DFT results

* V3BO6 in Pnma: r²SCAN+U nearest neighbours (B–O) 1.43 Å, nearest neighbours (V–O) 1.87 Å
* BiTi2 in I4/mmm, #139: DFT (r2SCAN) field gradient Vzz (Bi) -14.7 ×10²¹ V/m², field gradient's asymmetry (Bi) 0.04, quadrupole coupling size (Bi) 150 MHz, highest NQR line (Bi) 25.0 MHz
* Zn2Mg2SSe3 in P3m1, #156: DFT (PBEsol) lowest optical phonon at the zone centre (negative if imaginary) 36.59 cm⁻¹
* In3S4 in Fd-3m, #227, calculated at 300 K: DFT (r2SCAN) cubic forces at classical thermal displacements percent of harmonic 25, four phonon percent of heat carrying phonons scattering 5, tunnelling percent of conductivity 31
* Pu3O8 in Cmcm: DFT (r2SCAN) energy above hull 110 meV/atom, cohesive energy 5.77 eV/atom, density 8.47 g/cm³, formation energy with spin-orbit coupling -2.908 eV/atom
* Sn4Ge3PbSi2 in R3m: DFT (PBEsol) formation energy 0.2 eV/atom
* ZnPd2Zr in P6_3/mmc, #194: DFT (PBEsol) calculated band gap 0.0 eV
* CdCa2Sb2 in Pnma, #62: r²SCAN+rVV10 rms displacement along one axis at 0 K (Ca) 0.059 Å, rms displacement along one axis at 0 K (Cd) 0.044 Å, rms displacement along one axis at 0 K (Sb) 0.041 Å
* film of Pt(110) on Hf5Si3(10-10): r²SCAN+rVV10 work of separation 6.14 J/m², shortest distance across 2.37 Å, contact potential 1.65 eV
* HgMgSi2As4 in I-4, #82: HSE06 with spin–orbit coupling undoped Seebeck coefficient (900 K) -554 μV/K
* ZrCuAgSe3 in P2_1/m, #11: DFT (r2SCAN) elastic constant (C11) 34.2 GPa, elastic constant (C12) 26.7 GPa, elastic constant (C13) 41.4 GPa, elastic constant (C22) 117 GPa, elastic constant (C23) 44.8 GPa, elastic constant (C33) 95.6 GPa
* CrFe6Ge in P4/mmm: DFT (r2SCAN) volume 12 Å³/atom
* SnSTe in C2/m, #12, (100)-plane biaxial strain: -0.8%: rev-vdW-DF2 volume 29 Å³/atom
* Gd2MnSbO7 in Imma: r²SCAN+U electrons per atom (filled shells, Sb 5s) 0.7, band centre from the valence band top (filled shells, Sb 5s) -9.30 eV, electrons per atom (filled shells, Sb 5p) 1.1, band centre from the valence band top (filled shells, Sb 5p) -6.11 eV, electrons per atom (filled shells, O 2p) 5.0, band centre from the valence band top (filled shells, O 2p) -3.81 eV
* Au2NbTa in Pmma, #51: DFT (r2SCAN) plasma frequency 6.06 eV, rms Fermi velocity 6.12 ×10⁵ m/s, resistivity times mean free path 9.04 ×10⁻¹⁶ Ω m², lowest plasma frequency 4.88 eV, highest plasma frequency 6.81 eV, resistivity times mean free path along best axis 6.87 ×10⁻¹⁶ Ω m²
* Mg5La3 in Cmmm, #65: DFT (r2SCAN) volume 30 Å³/atom
* LiBr7 in P-1, #2: r²SCAN+rVV10 hole density of states mass 8.8 m_e, effective density of valence states at 300 K 6.5e+20 per cm³, distance to the next valence band 0.12 eV
* Mg2ScTaO6 in R3: DFT (PBEsol) (remark: without LO-TO splitting) highest zone-center phonon frequency 778 cm-1
* InZn2N in Pmc2_1, #26: DFT (r2SCAN) volume 15 Å³/atom
* CrLa2N4(101) in Pnma, #62, top layer 2 N, then La, from the bulk band edges: DFT (r2SCAN) surface electron affinity 2.3 eV
* In2Ag5F12 in C2/m, #12: DFT (r2SCAN) elastic constant (C11) 31.6 GPa, elastic constant (C12) 36.0 GPa, elastic constant (C13) 41.3 GPa, elastic constant (C22) 129 GPa, elastic constant (C23) 55.2 GPa, elastic constant (C33) 73.9 GPa
* Au3Zr5 in P6_3/mcm, #193: DFT (r2SCAN) states at the Fermi level per eV per atom of its element (Zr 4d) 1.12, states at the Fermi level per eV per atom of its element (Au 5d) 0.16
* V4MgO8 in Pm, #6: r²SCAN+U energy above hull 81 meV/atom, density 4.29 g/cm³
* orthorhombic LiTiO5P, hole transport: HSE06 with spin–orbit coupling highest power factor over relaxation time (300 K) 13 ×10¹⁰ W/(m K² s), highest power factor over relaxation time (600 K) 21 ×10¹⁰ W/(m K² s), highest power factor over relaxation time (900 K) 24 ×10¹⁰ W/(m K² s)